First-principles data

r2SCAN gives a (100)-oriented ScZr₂Ni₂ surface (space group P4/mbm) (slab thickness = 14.5 Å) a calculated energy gap of 0.0 eV. r2SCAN+DMFT at 600 K with a fixed double counting, paramagnetic gives Ti₃TaC (space group C2/m) a DMFT spectral gap in the paramagnetic state of 0.0 eV, a DMFT mass enhancement of 1.13, a Sommerfeld parameter γ per f.u. in dynamical mean-field theory (DMFT) of 14.5 mJ/(mol K²), an instantaneous local moment (DFT+DMFT) of 1.58 μB and a local magnetic moment at long times in dynamical mean-field theory of 0.15 μB. PBEsol gives Sc₄AuGa₃ (space group P4/mmm) a softest optical mode frequency at q = 0 (negative if unstable) of 60.19 cm⁻¹. r2SCAN+rVV10 gives SnTe₅ (space group P2/m) an elastic tensor component C44 of 17.5 GPa, an elastic tensor component C55 of 39.1 GPa, an elastic tensor component C66 of 11.6 GPa, an elastic tensor component C15 of 3.9 GPa, an elastic tensor component C25 of -19.1 GPa and an elastic tensor component C35 of 13.6 GPa.